First-principles data

- TiTaS$_{2}$Te$_{2}$ in P3m1, #156, on the lattice of ZrTaS2Te2: DFT-LDA calculated bandgap energy 0.00 eV
- MoPt2-type CrNi$_{2}$: r²SCAN calculated bandgap energy 0.00 eV
- intermetallic ScTiSn in P4/nmm, #129: r²SCAN G-modulus 41.7 GPa, modulus of elasticity in tension 108 GPa, negative ratio of transverse to axial strain 0.29, crystallographic density D$_{x}$ 5.41 g/cm3, incompressibility K 87.3 GPa, universal elastic anisotropy index 3.0
- yttrium scandate in Ibca, #73, p-type transport: r2SCAN + SOC 300 K Seebeck coefficient when doped to 1e+18 carriers per cubic centimeter 717 μV K⁻¹, 300 K Seebeck coefficient when doped to 1e+19 carriers per cubic centimeter 519 μV K⁻¹, 300 K Seebeck coefficient when doped to 1e+20 carriers per cubic centimeter 322 μV K⁻¹, 300 K Seebeck coefficient when doped to 1e+21 carriers per cubic centimeter 135 μV K⁻¹